- NiPdGe in P4/nmm, no. 129: r2SCAN meta-GGA ħω_max 38 meV
- ThPtGa in P-62m, no. 189: r2SCAN meta-GGA ħω_max 23 meV
- Li3Hg in Fm-3m: r2SCAN meta-GGA ħω_max 48 meV
- Sc<sub>3</sub>MgCu<sub>2</sub> in P4/mmm, no. 123: r2SCAN meta-GGA ħω_max 32 meV